First-principles data

Formula; Space group; Method; Result
WNaSi2; No. 12; DFT-r2SCAN; "unit cell volume 3115 Å³; number of atoms in the cell 160"
WAl3; Pm-3m; SevenNet-l3i5 (machine-learned potential); "volume of the conventional unit cell 59.57 Å³; number of atoms in the cell 4; volume per atom 14.89 Å³"
C15 Ni2La; -; DFT-PBE; "cell volume V 401.1 Å³; number of formula units Z 8; volume per atom 16.71 Å³"
Cs2Lu2Bi2S; I4/mmm; DFT-r2SCAN; "unit cell volume 532.1 Å³; number of formula units Z 2; volume per atom 38.01 Å³"
Pb2TeBr2; No. 166; r2SCAN+rVV10; "unit-cell volume (hexagonal axes) 522.1 Å³; number of atoms in the cell 15"
InCaSr2N; No. 123; DFT-r2SCAN; "volume of the conventional unit cell (Z = 1) 138.3 Å³; volume per atom 27.66 Å³"
SnNi6Si; No. 123; DFT-r2SCAN; "unit-cell volume (8 atoms) 91.84 Å³; volume per atom 11.48 Å³"
Ge3O3N2; No. 55; DFT-r2SCAN; conventional cell volume (16 atoms) 183.0 Å³
P2MoO8; Pnnm; DFT-PBE; unit cell volume (22 atoms) 306.8 Å³
Fe6AsP2; No. 174; DFT-PBE; "volume of the conventional unit cell 104.2 Å³; number of atoms in the cell 9; volume per atom 11.58 Å³"
CdSiAs2; P-42c; DFT-HSE06; "volume of the unit cell 384.8 Å³; number of atoms in the cell 16"
Cu2AgPt; No. 10; BLYP; "unit cell volume 62.11 Å³; number of atoms in the cell 4"
K3Br2ClF6; No. 12; DFT-r2SCAN; "unit cell volume 530.8 Å³; number of atoms in the cell 24; volume per atom 22.12 Å³"
Al2Cu12MgLi; No. 44; PET-OMat-S (machine-learned potential); "volume of the conventional unit cell 399.4 Å³; number of formula units Z 2; volume per atom 12.48 Å³"
half-Heusler SnIrTa; -; DFT-r2SCAN; "unit cell volume 237.6 Å³; number of atoms in the cell 12; volume per atom 19.80 Å³"
MgSiTeO6; No. 149; DFT-HSE06; "volume of the unit cell 92.25 Å³; number of formula units Z 1"
BaCo4N2; P1; DFT-r2SCAN; volume of the unit cell (Z = 3) 303.4 Å³
CaZn2Al2; P4/nmm; DFT-HSE06; volume of the conventional unit cell (10 atoms) 197.4 Å³
InTe2; No. 194; r2SCAN+rVV10; "volume of the conventional unit cell 181.6 Å³; number of atoms in the cell 6"
InRe; No. 191; DFT-HSE06; cell volume V (Z = 3) 121.6 Å³
PbSiBi2; R3m; PET-MAD-S 1.6 (machine-learned potential); conventional cell volume (hexagonal axes, Z = 3) 369.5 Å³
Al4NiFe4Mn; No. 160; DFT-r2SCAN; "conventional cell volume (hexagonal axes) 375.6 Å³; number of formula units Z 3"
Mn6ZrGe6; No. 191; PET-OMat-S (machine-learned potential); "volume of the conventional unit cell 184.6 Å³; number of formula units Z 1; volume per atom 14.20 Å³"
AlB2-type niobium diboride; -; DFT-PBEsol; "unit cell volume 27.30 Å³; number of formula units Z 1"
La2Mn2I; P-6m2; PET-OMAD-S (machine-learned potential); "unit cell volume 120.9 Å³; number of formula units Z 1; volume per atom 24.18 Å³"
Ag2InBS4; I-4; HSEsol; "unit cell volume (16 atoms) 313.4 Å³; volume per atom 19.59 Å³"
NiFeO5As; No. 62; r2SCAN+U; volume of the conventional unit cell (Z = 4) 371.2 Å³
GeSi4; No. 5; PET-OMat-S (machine-learned potential); "unit cell volume 419.5 Å³; number of formula units Z 4"
AlCs3Te3; No. 14; r2SCAN+rVV10; "volume of the unit cell 1241 Å³; number of atoms in the cell 28"
Rb2Ba4O5; P-3m1; r2SCAN+rVV10; "cell volume 247.3 Å³; number of formula units Z 1"
w-indium(III) nitride; -; GFN1-xTB (tight binding); cell volume V (4 atoms) 69.66 Å³
Co3GaZr8; No. 89; TM; "cell volume 221.9 Å³; number of atoms in the cell 12"